Calculated properties

NbCo3Si4 [#146]
functional: LAK
calculated VBM–CBM gap: 0.00 eV

CaCoNpO6 [#163]
functional: r²SCAN+U
calculated VBM–CBM gap: 0.83 eV